First-principles data

Cd5ZnO6 [C2/m], electrons | r2SCAN + spin-orbit coupling (remark: The undoped crystal's own electrons and holes change the coefficient by 10 μV/K or more up to 10¹⁸ per cm³ at 300 K, up to 10¹⁹ at 600 K and up to 10¹⁹ at 900 K, and the second set's often at heavier doping and lower temperature too. Those values hang on the gap, and on giving electrons and holes the same relaxation time. r2SCAN usually makes a gap too narrow. HSE06 gives these bands a gap of 1.02 eV) | Seebeck coefficient at 300 K (doping 1e+18 per cm³) -220 μV/K | Seebeck coefficient at 300 K (doping 1e+19 per cm³) -94 μV/K | Seebeck coefficient at 300 K (doping 1e+20 per cm³) -25 μV/K
AlCuOSe [#129], mobile holes (h⁺) | HSE06 + spin-orbit coupling | Seebeck coefficient at 300 K (doping 1e+18 per cm³) 56 μV/K | Seebeck coefficient at 300 K (doping 1e+19 per cm³) 57 μV/K | Seebeck coefficient at 300 K (doping 1e+20 per cm³) 63 μV/K | Seebeck coefficient at 300 K (doping 1e+21 per cm³) 60 μV/K